{"formula": "NiS2", "sg": "R-3m", "xc": "optB88-vdW", "unit cell volume (hexagonal axes, 9 atoms) [Å³]": 158.8}
{"formula": "ScCoNiB2", "sg": "I-4m2", "xc": "TM", "unit cell volume (10 atoms) [Å³]": 99.54}
{"formula": "SrPbZr2O6", "sg": "Pmm2", "xc": "DFT (PBEsol)", "unit cell volume [Å³]": 143.2, "number of atoms in the cell": 10}
{"formula": "LiHfSbS4", "sg": "Imma", "xc": "DFT (r2SCAN)", "unit cell volume [Å³]": 640.1, "number of atoms in the cell": 28}
{"formula": "CuSb", "sg": "P63/mmc", "xc": "r²SCAN+rVV10", "unit cell volume [Å³]": 76.00, "number of formula units Z": 2, "volume per atom [Å³]": 19.00}
{"formula": "Ni2InBi", "sg": "Pmn21", "xc": "DFT (PBEsol)", "unit cell volume (8 atoms) [Å³]": 135.5}
{"formula": "La2CoRu", "sg": "P21/m", "xc": "DFT (r2SCAN)", "unit cell volume (8 atoms) [Å³]": 198.5}
{"formula": "K3Mg2F7", "sg": "I4/mmm", "xc": "r²SCAN+rVV10", "unit cell volume (Z = 2) [Å³]": 327.1}
{"formula": "Ga2IBr", "sg": "Cm", "xc": "r²SCAN+D4", "unit cell volume [Å³]": 277.1, "number of formula units Z": 2, "volume per atom [Å³]": 34.64}
{"formula": "Ni2Ag2SnSb", "sg": "P4mm", "xc": "HISS+SOC", "unit cell volume [Å³]": 101.1, "number of atoms in the cell": 6, "volume per atom [Å³]": 16.85}
{"formula": "CuAg7Zn4", "sg": "P-1", "xc": "DFT (r2SCAN)", "unit cell volume [Å³]": 188.2, "number of atoms in the cell": 12}
{"formula": "Y2PtAg", "sg": "Amm2", "xc": "DFT (r2SCAN)", "unit cell volume (8 atoms) [Å³]": 185.6}